Calculated properties

## NbRh11 (space group P-62m)
DFT (PBE) results
cell volume per atom: 14.3 Å³ per atom

## Th2Pd3Ge4 (space group Cmcm)
r2SCAN meta-GGA results
cell volume per atom: 19.6 Å³ per atom

## NiCuSn2 (space group P63/mmc, No. 194)
r2SCAN meta-GGA results
cell volume per atom: 18.0 Å³ per atom

## Sc(SO4)Cl (space group Pnma)
r2SCAN+rVV10 results
cell volume per atom: 15.6 Å³ per atom